| Compound | Theory | Remark | Density d [g cm⁻³] |
|---|---|---|---|
| a-Hf₁₅.₃La₁₃.₈Zr₉.₂O₄₆.₃N₁₅.₄ | r2SCAN+rVV10 | a learned potential made the glass | 7.29 |